## AgPN2 [I-42d]
PBEsol, with HSE06's band energies results
acoustic-phonon contribution to the hole resistivity, to the nearest 5%: 5 %
hole transport lifetime τ_tr: 38 fs
mobility of holes in the c direction for tetragonal, trigonal or hexagonal symmetry: 54 cm² V⁻¹ s⁻¹
hole mobility along the highest-mobility axis (full matrix elements): 54 cm² V⁻¹ s⁻¹
p-type Seebeck coefficient magnitude predicted by that model for 10¹⁸ carriers/cm³: 530 μV/K
density of states effective mass m*_d of holes from HSE06 bands: 2.14 m_e